{"compound": "Zn2MoO4(TeO3)", "space_group": "P21", "system": "interstitial O, in the growth that favours it most", "method": "r²SCAN with HSE06 band edges", "remark": "further charges may be stable", "defect formation energy ΔHD,q (q = +1, EF = EV) [eV]": 0.88, "defect formation energy ΔHD,q (q = 0, EF = EV) [eV]": 1.84, "defect formation energy ΔHD,q (q = -2, EF = EV) [eV]": 7.27}
{"compound": "yttrium copper sulfide YCuS2", "space_group": "Pnma", "system": "S(i) center, defect formation energy minimized over growth conditions", "method": "r²SCAN with HSE06 band edges", "remark": "further charges may be stable", "defect formation energy ΔHD,q (q = 0, EF = EV) [eV]": 1.32, "defect formation energy ΔHD,q (q = -2, EF = EV) [eV]": 4.84}